According to PET-MAD-S 1.6 (machine-learned potential), CaSe₂SnSr₂Te₂ [P2/m, no. 10] has a volume of the conventional unit cell (8 atoms) of 256.5 Å³. According to PET-MAD-S 1.6 (machine-learned potential), GeSi₂ [Imm2, no. 44] has a unit cell volume (12 atoms) of 251.6 Å³. At the r2SCAN meta-GGA level, LiS₆Ta₃ [P6₃22, no. 182] shows a volume of the unit cell of 379.2 Å³ and a number of formula units Z of 2. At the r2SCAN meta-GGA level, F₃Rb [R-3m, no. 166] shows a unit-cell volume (hexagonal axes) of 197.9 Å³ and a number of atoms in the cell of 12. At the HSE06 hybrid DFT level, 3R-CCuNS shows a cell volume (hexagonal axes) of 215.4 Å³, a number of formula units Z of 3 and a volume per atom of 17.95 Å³. According to DFT (PBE), O₂Ti-II [Pbcn, no. 60] has a volume of the conventional unit cell (12 atoms) of 126.1 Å³. According to WC, Cs2AuCl [P4/mmm] has a unit cell volume of 138.8 Å³, a number of formula units Z of 1 and a volume per atom of 34.71 Å³. According to DFT (PBE), wurtzite CdS has a conventional cell volume (4 atoms) of 104.7 Å³. At the r2SCAN meta-GGA level, Cd₂La₃O₈Y [Amm2, no. 38] shows a unit cell volume of 437.9 Å³ and a number of formula units Z of 2. According to r2SCAN meta-GGA, Tl2Ni3Se4 [Fmmm] has a cell volume V of 816.5 Å³, a number of atoms in the cell of 36 and a volume per atom of 22.68 Å³. At the DFT (PBE) level, CeSi₂Tc [P2₁/m, no. 11] shows a cell volume V (Z = 2) of 149.3 Å³ and a volume per atom of 18.66 Å³. At the rev-vdW-DF2 level, cubic SrF2 [Fm-3m] shows a unit cell volume (12 atoms) of 197.8 Å³. At the DFT (PBEsol) level, MgSiSb2 [I-42d] shows a unit-cell volume (Z = 4) of 479.9 Å³. According to rev-vdW-DF2, AsSe [I4/mmm, no. 139] has a cell volume (Z = 4) of 187.0 Å³. According to r2SCAN meta-GGA, Cr2Rh [Fd-3m] has a unit cell volume of 291.1 Å³ and a number of formula units Z of 8. According to DFT (PBEsol), CaNi₄PbSi₂ [P-6m2, no. 187] has a cell volume of 123.7 Å³ and a number of formula units Z of 1. According to r2SCAN meta-GGA, Ba₂In₂O₅ [P4/mmm, no. 123] has a unit cell volume of 148.1 Å³ and a number of atoms in the cell of 9. According to r²SCAN+rVV10, CsHO [Pnma, no. 62] has a unit cell volume of 213.8 Å³ and a number of formula units Z of 4. According to r2SCAN meta-GGA, LiO₂Ti [I4₁/amd, no. 141] has a cell volume V (16 atoms) of 137.9 Å³. At the r2SCAN meta-GGA level, Ag₂BaLa [P4/mmm, no. 123] shows a unit cell volume (Z = 1) of 123.5 Å³. According to HSE06 hybrid DFT, Ac₂Br₂SeTe [P-3m1, no. 164] has a conventional cell volume (Z = 1) of 189.1 Å³. At the DFT (PBEsol) level, Au₇In₂Pd₂ [Immm, no. 71] shows a unit cell volume (22 atoms) of 392.5 Å³. At the r²SCAN+SOC level, ScMoN3 [Pmc21] shows a unit cell volume of 119.0 Å³ and a number of formula units Z of 2. According to r2SCAN meta-GGA, La2Ag3Zn4Al [P-4m2] has a unit cell volume (Z = 1) of 207.8 Å³.